1L-WSSe (S side down)/Ru(0001) by r2SCAN+rVV10 => work per unit area to rigidly separate the interface 1.393 J m⁻², interface distance d 2.297 Å, contact work function 5.158 eV, vacuum level change (sheet-covered minus bare surface) -1.158 eV
1L-PtTe₂/Al(110) by r2SCAN+rVV10 => work per unit area to rigidly separate the interface 0.842 J m⁻², interface distance d 2.521 Å, contact work function 4.176 eV
1L-arsenene/Sb(0001) by r2SCAN+rVV10 => work per unit area to rigidly separate the interface 0.248 J m⁻², interface distance d 3.341 Å, contact work function 4.178 eV, vacuum level change (sheet-covered minus bare surface) -0.029 eV
1L-arsenene/In(101) by r2SCAN+rVV10 => work per unit area to rigidly separate the interface 0.453 J m⁻², interface distance d 3.01 Å, contact work function 3.91 eV, vacuum level change (sheet-covered minus bare surface) 0.227 eV